Task: estimate the GGA-PBE result for CaMg2Sb2 [P-3m1, no. 164] (+0.5% uniaxial strain along [11-20]).
Answer: computed band gap 0.75 eV